DFT results

PdFe (I4_1/amd) by OFR2 -> volume of the unit cell (Z = 4) 106.8 Å³, volume per atom 13.35 Å³
Sn3Cd3Se2Te4 (C2/m) by HISS -> cell volume V 689.6 Å³, number of formula units Z 2, volume per atom 28.73 Å³
Ni2HgS3 (P-3m1) by r²SCAN -> unit cell volume 203.4 Å³, number of atoms in the cell 12
Bi2MnFeO6 (P21/c) by PBE+U -> unit-cell volume (20 atoms) 249.2 Å³
bcc Fe by PBE -> unit-cell volume (2 atoms) 22.72 Å³, volume per atom 11.36 Å³
Au (Fm-3m) by revPBE -> cell volume (4 atoms) 74.51 Å³, volume per atom 18.63 Å³
FeSc4Se (Pnma) by r²SCAN -> unit cell volume (Z = 4) 489.1 Å³, volume per atom 20.38 Å³
MnZn3N (P4/mmm) by HSE06 (remark: doubtful) -> volume of the conventional unit cell 71.11 Å³, number of atoms in the cell 5
Ga3NP2 (I-4m2) by r²SCAN -> unit cell volume (Z = 2) 203.4 Å³
Fe3LaBa2O9 (P-3m1) by PET-OMat-S (machine-learned potential) -> unit cell volume 190.0 Å³, number of formula units Z 1
Zn2GeO4 (R-3) by PET-OMAD-S+D3(BJ) (machine-learned potential) -> volume of the unit cell (hexagonal axes) 1651 Å³, number of formula units Z 18
InRhMg3 (C2/m) by r²SCAN -> unit cell volume (Z = 4) 405.6 Å³, volume per atom 20.28 Å³